Simulation summary

According to r2SCAN meta-GGA, a dilute solid solution of nickel in ScTi4N6 (Cmcm) has an enthalpy of solution of Ni substituting for Sc of 1.01 eV, a Sc-site substitutional solution enthalpy of Ni at solute saturation of 1.01 eV and a volume change per Ni atom substituting for Sc of -0.2 Å³.